Simulation summary

r2SCAN meta-GGA gives Ti2Mn3Al (space group P4/mmm) an Al quadrupolar coupling magnitude of 5.47 MHz and a maximum aluminum nuclear quadrupole resonance (NQR) frequency of 1.64 MHz.
r2SCAN meta-GGA gives ZrTi2Ni4Sb4 (space group I-42m) a Ti quadrupolar coupling magnitude of 1.34 MHz, a maximum titanium nuclear quadrupole resonance (NQR) frequency of 0.286 MHz, a Vzz(Ni) of -3.21 ×10²¹ V/m², an EFG asymmetry parameter η at the Ni site of 0.58, a Ni quadrupolar coupling magnitude of 12.6 MHz and a maximum nickel nuclear quadrupole resonance (NQR) frequency of 6.62 MHz.
r2SCAN meta-GGA predicts that orthorhombic Mg3(OH)2F4 (space group Pnnm, no. 58) has a H quadrupolar coupling magnitude of 0.304 MHz, a maximum hydrogen nuclear quadrupole resonance (NQR) frequency of 0.229 MHz, a Vzz(F) of -3.75 ×10²¹ V/m² and an EFG asymmetry parameter η at the F site of 0.57.
r2SCAN+rVV10 gives monoclinic Sr(NH3)2Cl2 (space group C2/m, no. 12) a N quadrupolar coupling magnitude of 3.54 MHz, a maximum nitrogen nuclear quadrupole resonance (NQR) frequency of 2.69 MHz, a Vzz(Cl) of -1.77 ×10²¹ V/m², an EFG asymmetry parameter η at the Cl site of 0.16, a Cl quadrupolar coupling magnitude of 3.50 MHz and a maximum chlorine nuclear quadrupole resonance (NQR) frequency of 1.76 MHz.
r2SCAN meta-GGA gives SrLaY2Ru (space group P4/mmm) a Ru quadrupolar coupling magnitude of 19.0 MHz and a maximum ruthenium nuclear quadrupole resonance (NQR) frequency of 5.69 MHz.
r2SCAN meta-GGA gives tetragonal Nb3Ru4Zn (space group P4/mmm, no. 123) a Zn quadrupolar coupling magnitude of 0.134 MHz and a maximum zinc nuclear quadrupole resonance (NQR) frequency of 0.040 MHz.
r2SCAN+U predicts that monoclinic V(BF4)F (space group C2/c, no. 15) has a B quadrupolar coupling magnitude of 0.048 MHz and a maximum boron nuclear quadrupole resonance (NQR) frequency of 0.025 MHz.
r2SCAN meta-GGA predicts that rhombohedral SrBiIn2O6 (space group R3, no. 146) has a Bi quadrupolar coupling magnitude of 101 MHz and a maximum bismuth nuclear quadrupole resonance (NQR) frequency of 16.8 MHz.